I41md NbP(103) on P4/mmm FePd(100) by r2SCAN+rVV10 → work of separation 3.09 J/m², shortest distance across 2.22 Å, contact potential 1.02 eV
hexagonal Zr5Si3(10-11) on β-WP2(021) by r2SCAN+rVV10 → work of separation 3.74 J/m², shortest distance across 2.23 Å, contact potential -2.17 eV
zircon-type YVO4(110) on cubic SrS(100) by r2SCAN+rVV10 → work of separation 0.463 J/m², shortest distance across 2.53 Å, interface dipole 0.622 eV
orthorhombic AuSn4(010) on cubic TiC(100) by r2SCAN+rVV10 → work of separation 1.57 J/m², shortest distance across 2.15 Å, contact potential -0.250 eV
orthorhombic Si2N2O(110) on orthorhombic GeSe(100) by r2SCAN+rVV10 → work of separation 0.98 J/m², shortest distance across 1.92 Å, interface dipole 0.62 eV
Pbcn CaNb2O6(110) on P4/nmm CaHCl(001) by r2SCAN+rVV10 → work of separation 0.50 J/m², shortest distance across 2.37 Å, interface dipole 0.05 eV
Im-3m Li(100) on Pm-3m VIr3(100) by r2SCAN+rVV10 → work of separation 3.42 J/m², shortest distance across 2.56 Å, contact potential -2.13 eV
trigonal SiTe2(10-10) on cubic CdSe(110) by r2SCAN+rVV10 (remark: this method failed a lab check: work of separation) → work of separation 0.20 J/m²
cubic SrPd2(100) on orthorhombic AgCuS(010) by r2SCAN+rVV10 (remark: this method failed a lab check: work of separation) → work of separation 2.19 J/m²
Li2SiO3(100) covered by Ir(001) by r2SCAN+rVV10 (remark: this method failed a lab check: a work of adhesion's change between two substrates) → work of separation 0.79 J/m², work of adhesion (at most twice the metal's surface energy) 0.79 J/m², contact angle 141 degrees
P63mc Ru7B3(0001) on R-3m NaTmS2(0001) by r2SCAN+rVV10 (remark: this method failed a lab check: work of separation) → work of separation 1.38 J/m²
Fm-3m SrF2(110) on I-42d AgAlS2(103), fit 3 by r2SCAN+rVV10 → work of separation 0.451 J/m², shortest distance across 1.72 Å, interface dipole -1.17 eV